Computed values

Within PET-MAD-S 1.6 (machine-learned potential), orthorhombic Y3BiO4Se2 in Amm2 is found to have a cell volume V of 356.2 Å³, a number of atoms in the cell of 20 and a volume per atom of 17.81 Å³.